Crystal  Symmetry  System  Theory  V/N [A^3/atom]
BaHgF4  P4/mmm  -  SevenNet-0 (machine-learned potential)  17.8
Cd2Al2Se3Te2  P-3m1  +1.5% (0001) biaxial strain  rev-vdW-DF2  28.1
Cu2SbBr6  C2/m  -  r2SCAN+rVV10  29.1
TiZn  Cmmm  -  TPSS  14.9